Computed values

r2SCAN meta-GGA predicts that Nd(S2O7)(HSO4) (No. 14) has an electrons per atom (filled shells, Nd 5d) of 1.1, a band centre from the valence band top (filled shells, Nd 5d) of -4.59 eV, an electrons per atom (filled shells, H 1s) of 0.4, a band centre from the valence band top (filled shells, H 1s) of -8.48 eV, an electrons per atom (filled shells, S 3p) of 1.3 and a band centre from the valence band top (filled shells, S 3p) of -6.26 eV.